DFT results

We ran r2SCAN on Ni₀.₄₂W₀.₃₅B₀.₁₅P₀.₀₈ amorphous alloy (remark: a learned potential made the glass; this method failed its lab check) and found that its thermal conductivity at 300 K is 4.79 W m-1 K-1, its electron thermal conductivity at 300 K is 4.25 W m-1 K-1 and its phonon contribution to the thermal conductivity at 300 K is 0.55 W m-1 K-1.

When a-Zr₀.₅₈Pd₀.₀₈N₀.₃₄ is calculated with r2SCAN (remark: a learned potential made the glass; some cells are partly ordered; this method failed its lab check), the thermal conductivity at 300 K is 3.31 W m-1 K-1, the electron thermal conductivity at 300 K is 2.77 W m-1 K-1 and the phonon contribution to the thermal conductivity at 300 K is 0.55 W m-1 K-1.